Computed values

compound & space group & system & functional & remark & result \\
\hline
Zr3Ti3Ge2P & P-62m & - & BEEF-vdW & - & electronic density of states near the Fermi level (within about 0.2 eV) 0.377 states/eV per atom \\
Li$_2$MgBr$_4$ & Cmmm & substitutional Sc impurity at the Mg site ($\mathrm{Sc_{Mg}}$) & r2SCAN with HSE06 band edges & - & emission linewidth at 300 K for hole capture by the 0 charge state 0.49 eV \\
HZO & Pc & Al-Al pair ($\mathrm{Al_{Hf}}$–$\mathrm{Al_{Zr}}$), compositionally ordered alloy & HSE06 & the host may rearrange around Al_Hf–Al_Zr(0) & total magnetic moment in charge state 0 0 μ_B \\
PtN2 & Pa-3 & +1.5% uniaxial strain along [001] & PBEsol & - & cell volume per atom 9 Å³ per atom \\
Ti$_2$MoC$_3$ & Pnma & - & PBEsol+DMFT at 600 K with a fixed double counting & - & magnetic-ion PDOS normalized to the total DOS at the poorer DMFT gap edge (0 when the gap is absent or determined by a wide band) 0.00 % \\
Zr$_3$Ag & Imm2 & - & r²SCAN & - & ρλ figure of merit along the worst transport axis 17.5 ×10⁻¹⁶ Ω m² \\
Y$_2$ZnSn(001) surface & P2$_1$/m & 7.9 Å slab & PBEsol & - & work function φ 2.8 eV \\
antiperovskite Sc$_3$AlC(111) surface & - & half a layer of C termination above Sc$_3$Al & r²SCAN & - & average surface stress (f$_{xx}$ + f$_{yy}$)/2 (positive in tension) -0.1 N/m \\
amorphous Sb46Te54 & - & - & r2SCAN+rVV10 & a learned potential made the glass & density 5.89 g cm⁻³ \\
LaMgAl$_3$ & I$\bar{4}$m2 & - & anisotropic Eliashberg theory in r2SCAN & - & T$_c$ (anisotropic Eliashberg, r2SCAN, any SOC correction included) 0.3 K \\
HgInAsSe & R3m & Li on Hg's site & HSE06 & - & acceptor ionization energy (−/0) 0.02 eV; (−/0) level's depth below the conduction band minimum 0.18 eV \\
face-centered cubic hafnium & - & - & r²SCAN & - & DOS at E$_F$ 1.34 per eV per atom \\
HgC$_2$NH$_2$I$_2$ & P$\bar{1}$ & - & r2SCAN+rVV10 & - & Pugh's ratio B/G 1.99; P-wave velocity V$_P$ 1.89 km/s; transverse sound velocity 1.04 km/s; Debye sound velocity v$_D$ 1.15 km/s; Θ$_D$ 124 K; minimum lattice thermal conductivity 0.29 W/mK \\
Sr$_6$InCr(BO$_3$)$_6$ & R$\bar{3}$ & - & r2SCAN+U and HSE06 & - & frequency of the most intense IR-active phonon 1195 cm^-1; integrated intensity of the strongest infrared absorption band 7711 km/mol; IR intensity summed over all modes 24127 km/mol; highest polar LO phonon frequency 1352 cm^-1 \\
Ca2BiGaO6 & P21/c & holes & r2SCAN + SOC & - & 300 K Seebeck coefficient when doped to 1e+18 carriers per cubic centimeter 723 μV/K; 300 K Seebeck coefficient when doped to 1e+19 carriers per cubic centimeter 525 μV/K; 300 K Seebeck coefficient when doped to 1e+20 carriers per cubic centimeter 328 μV/K; 300 K Seebeck coefficient when doped to 1e+21 carriers per cubic centimeter 143 μV/K \\
I-42d CuGaSe2(101) on I-42d ZnSiAs2(101), fit 2 & - & - & r2SCAN+rVV10 & this method missed its lab check & valence-band edge of CuGaSe$_2$ above that of ZnSiAs$_2$ -0.23 eV; conduction-band edge of CuGaSe$_2$ above that of ZnSiAs$_2$ -0.99 eV \\
LiYCl4 & C2/m & -1% uniaxial strain along [010] & PET-OMat-S+D3(BJ) (machine-learned potential) & - & cell volume per atom 24 Å³ per atom \\
BiGaO$_3$(110) surface & Pnma & - & r²SCAN & - & E$_{surf}$ 0.8 J m⁻² \\
CuIn$_2$GeO$_6$ & Pna2$_1$ & - & r²SCAN & - & magnetization M 0.0 μ_B/atom \\
LaSbP$_2$ & Cm & - & r²SCAN & - & 3p orbital population per P atom (occupied states) 3.7; phosphorus 3p band centre (filled states only, Fermi level at zero) -2.69 eV \\
Ca$_2$ScSbO$_6$(10$\bar{1}$) surface & P2$_1$/c & O termination above O and O, from the bulk band edges & HSE06 & - & surface ionisation energy 7.4 eV \\
Hf$_2$Mn$_3$Ni & R$\bar{3}$m & - & r²SCAN & - & compression modulus 113 GPa \\
Cd$_6$S$_5$Te & R3 & +1% axial strain along [1$\bar{1}$00] at fixed cross-section & EV93 & - & reciprocal of the direction-averaged inverse hole effective mass 0.541 m0 \\
Sc2WC2 & C2/c & - & Eliashberg theory (on r2SCAN's linear response, with PBEsol's spin-orbit correction) & - & γ (r2SCAN, with SOC correction if any) 5.91 mJ/(mol K²); T$_c$ (anisotropic Eliashberg, r2SCAN, any SOC correction included) 0.1 K; λ$_e$-ph 0.33; superconducting T$_c$ within the isotropic approximation to Eliashberg theory 0.0 K; electron–phonon coupling constant times mean square phonon energy (r2SCAN, including any spin–orbit correction) 738 meV²; ω$_{log}$ (r2SCAN, with any SOC correction) 34.4 meV \\
Y3Al2Ge2 & Immm & - & r²SCAN & - & Pugh's ratio B/G 1.36; P-wave velocity V$_P$ 5.69 km/s; transverse sound velocity 3.47 km/s; Debye sound velocity v$_D$ 3.83 km/s; Θ$_D$ 404 K; minimum lattice thermal conductivity 0.88 W/mK \\
cubic TiN(100) covered by cubic ZrN(100) & - & - & r2SCAN+rVV10 & - & work of interfacial separation 1.33 J m⁻²; shortest interatomic distance across the interface 2.28 Å; contact potential across the interface -0.602 eV \\
a-Lu$_2$O$_3$/InP stack & - & - & r²SCAN & a learned potential made the glass; this method failed its lab check & insulator mass density ρ 9.266 g cm⁻³; optical permittivity of the dielectric 3.665 \\
chalcopyrite MgGeAs$_2$(101) on tetragonal AgGaSe$_2$(101), lattice match 2 & - & - & r2SCAN+rVV10 with dielectric-dependent hybrid r2SCAN band edges & this method missed its lab check & valence-band edge of MgGeAs$_2$ above that of AgGaSe$_2$ 0.45 eV; conduction-band edge of MgGeAs$_2$ above that of AgGaSe$_2$ 0.53 eV \\
Cs$_2$CdCl$_2$Br$_2$ & I4/mmm & - & HSE06 & - & theoretical minimum vertical band gap 4.261 eV; reciprocal of the direction-averaged inverse hole effective mass 2.823 m0; Hill shear modulus 6.85 GPa; VRH Young's modulus 17.92 GPa; second-order elastic constant C$_{11}$ 30.46 GPa; second-order elastic constant C$_{12}$ 9.04 GPa \\
TiCr5Ga2 & P-4m2 & at 600 K & r²SCAN & metallic, and in good metals electrons carry most of the heat; the lattice part leaves out scattering by electrons, so may be too high & intragranular κ$_{lat}$ along the a axis (grain size 100 nm) 5.2 W/mK; lattice thermal conductivity κ$_L$ of an individual 100 nm crystallite along the b axis 5.2 W/mK; lattice thermal conductivity along the c axis within a single 100 nm grain 4.6 W/mK \\
CsTmMnBr$_6$ & P312 & - & r2SCAN+U+rVV10 & - & effective density of states in the valence band at 300 K 4.3e+20 cm^-3; E(VB) − E(VB−1) in the spin channel of the valence-band maximum 0.00 eV; energy spacing ΔE between the α- and β-spin valence-band tops 0.62 eV \\
Fe$_2$NiPt$_3$ & P4/mmm & - & r²SCAN & - & wavelength at the reflectance minimum 740 nm; minimum reflectance of the dip 59 % \\